r2SCAN+rVV10 gives neutral v_Se in rhombohedral Cd3In2Se6 (No. 146) a change in total supercell magnetisation on introducing a vacancy of 0.00 μB.
r2SCAN+rVV10 predicts that neutral v_Te in orthorhombic Cu2GeTe2Se (No. 44) has a change in total supercell magnetisation on introducing a vacancy of 0.00 μB.
r2SCAN meta-GGA predicts that neutral v_O in monoclinic Y8Al3AsO19 (No. 4) has a change in total supercell magnetisation on introducing a vacancy of 0.00 μB.
r2SCAN+U predicts that neutral v_O in tetragonal ZnNiGeO4 (No. 91) has a change in total supercell magnetisation on introducing a vacancy of 0.00 μB.